* CsRb3Ba4Fe2Nb6O24 (space group R3m): r²SCAN+U total spin moment 0.00 μB per formula unit
* Na2Li4V2O7 (space group C2): PBE+U total spin moment 0.00 μB per formula unit
* MnMo2O7 (space group Pnnm): r²SCAN+U total spin moment per formula unit 0.00 μB
* ferroelectric lithium metatantalate (space group R3c): r²SCAN total magnetic moment 0.00 μB per formula unit